beta-molybdenum disilicide (P6₂22, No. 180), uniaxially strained by -1% along [112̄0] by HSE06 => strong-absorption edge at α = 10 × 10⁴ cm⁻¹ 1.714 eV, 589 nm reflectivity 50.50 %, RI at 589 nm 5.671, optical extinction coefficient at a wavelength of 589 nm 1.151, RI at 193 nm 3.219, optical extinction coefficient at a wavelength of 193 nm 3.438 [experiment: unstrained MoSi2 (C11b, I4/mmm): refractive index 3.684 (single crystal, at 400 nm, in the basal plane, ellipsometry)]
ZrAg₂Rb₂Se₄ (C222, No. 21), 4 GPa by LAK => strong-absorption edge at α = 10 × 10⁴ cm⁻¹ 2.958 eV, 589 nm reflectivity 20.07 %, RI at 589 nm 2.623, optical extinction coefficient at a wavelength of 589 nm 0.000, RI at 193 nm 1.962, optical extinction coefficient at a wavelength of 193 nm 1.225
CdTiO3 (Pnma), +1.6% uniaxial strain along [001] by r²SCAN => strong-absorption edge at α = 10 × 10⁴ cm⁻¹ 2.985 eV, 589 nm reflectivity 21.71 %, RI at 589 nm 2.745, optical extinction coefficient at a wavelength of 589 nm 0.000, RI at 193 nm 1.798, optical extinction coefficient at a wavelength of 193 nm 1.187
Lu2Pt2O7 (Fd-3m), -3.6% biaxial strain in the (111) plane by revPBE0 => strong-absorption edge at α = 10 × 10⁴ cm⁻¹ 5.177 eV, 589 nm reflectivity 16.25 %, RI at 589 nm 2.351, optical extinction coefficient at a wavelength of 589 nm 0.000, RI at 193 nm 2.797, optical extinction coefficient at a wavelength of 193 nm 1.536
pyrite-type TiO2 (Pa-3) by r²SCAN => strong-absorption edge at α = 10 × 10⁴ cm⁻¹ 2.599 eV, 589 nm reflectivity 29.60 %, RI at 589 nm 3.386, optical extinction coefficient at a wavelength of 589 nm 0.003, RI at 193 nm 2.327, optical extinction coefficient at a wavelength of 193 nm 1.817 [experiment: TiO2 (anatase, I41/amd): refractive index 2.55 (powder)]
gadolinium orthogallate (Pm3̄m, No. 221) by mBEEF => strong-absorption edge at α = 10 × 10⁴ cm⁻¹ 4.622 eV, 589 nm reflectivity 15.61 %, RI at 589 nm 2.307, optical extinction coefficient at a wavelength of 589 nm 0.000, RI at 193 nm 2.444, optical extinction coefficient at a wavelength of 193 nm 1.055
indium monosulfide (Pnnm, No. 58), +2.25% shear, axes [010] and [100] by r²SCAN => strong-absorption edge at α = 10 × 10⁴ cm⁻¹ 2.300 eV, 589 nm reflectivity 30.63 %, RI at 589 nm 3.478, optical extinction coefficient at a wavelength of 589 nm 0.044, RI at 193 nm 1.761, optical extinction coefficient at a wavelength of 193 nm 1.882
wurtz-stannite copper zinc silicon sulfide by r²SCAN => strong-absorption edge at α = 10 × 10⁴ cm⁻¹ 3.212 eV, 589 nm reflectivity 23.51 %, RI at 589 nm 2.882, optical extinction coefficient at a wavelength of 589 nm 0.045, RI at 193 nm 2.558, optical extinction coefficient at a wavelength of 193 nm 1.553
ZnPb₃Te₄ (P4̄3m, No. 215) by r²SCAN => strong-absorption edge at α = 10 × 10⁴ cm⁻¹ 1.772 eV, 589 nm reflectivity 37.09 %, RI at 589 nm 3.595, optical extinction coefficient at a wavelength of 589 nm 1.320, RI at 193 nm 0.863, optical extinction coefficient at a wavelength of 193 nm 1.571
NaSO₄ (P1̄, No. 2) by DD-r2SCANH => strong-absorption edge at α = 10 × 10⁴ cm⁻¹ 11.30 eV, 589 nm reflectivity 3.242 %, RI at 589 nm 1.439, optical extinction coefficient at a wavelength of 589 nm 0.000, RI at 193 nm 1.491, optical extinction coefficient at a wavelength of 193 nm 0.000
Ti₂PbBaO₆ (P4mm, No. 99), superlattice period 1 + 1 by GGA-PBEsol => strong-absorption edge at α = 10 × 10⁴ cm⁻¹ 3.013 eV, 589 nm reflectivity 23.82 %, RI at 589 nm 2.907, optical extinction coefficient at a wavelength of 589 nm 0.002, RI at 193 nm 2.057, optical extinction coefficient at a wavelength of 193 nm 1.739
copper(I) dicyanamide (Cmcm, No. 63), +3.6% shear, axes [001] and [100] by HSE06+D3(BJ) => strong-absorption edge at α = 10 × 10⁴ cm⁻¹ 3.871 eV, 589 nm reflectivity 13.18 %, RI at 589 nm 2.140, optical extinction coefficient at a wavelength of 589 nm 0.000, RI at 193 nm 2.170, optical extinction coefficient at a wavelength of 193 nm 1.341
C₃H₃BrO₂ (Cmc2₁, No. 36) by HSE06+D3 => strong-absorption edge at α = 10 × 10⁴ cm⁻¹ 4.177 eV, 589 nm reflectivity 7.942 %, RI at 589 nm 1.785, optical extinction coefficient at a wavelength of 589 nm 0.000, RI at 193 nm 2.028, optical extinction coefficient at a wavelength of 193 nm 0.116
CaWS4 (I41/a) by GW (G₀W₀@r2SCAN) => strong-absorption edge at α = 10 × 10⁴ cm⁻¹ 2.841 eV, 589 nm reflectivity 23.43 %, RI at 589 nm 2.876, optical extinction coefficient at a wavelength of 589 nm 0.000, RI at 193 nm 2.102, optical extinction coefficient at a wavelength of 193 nm 1.501
PbCd₂Se₂Te (P3m1, No. 156) by HSE06 => strong-absorption edge at α = 10 × 10⁴ cm⁻¹ 2.234 eV, 589 nm reflectivity 28.29 %, RI at 589 nm 3.239, optical extinction coefficient at a wavelength of 589 nm 0.310, RI at 193 nm 1.502, optical extinction coefficient at a wavelength of 193 nm 1.570
Pb2ZnGe2O7 (P-421m), at 6 GPa by HSE06 => strong-absorption edge at α = 10 × 10⁴ cm⁻¹ 4.873 eV, 589 nm reflectivity 11.58 %, RI at 589 nm 2.031, optical extinction coefficient at a wavelength of 589 nm 0.000, RI at 193 nm 2.341, optical extinction coefficient at a wavelength of 193 nm 0.703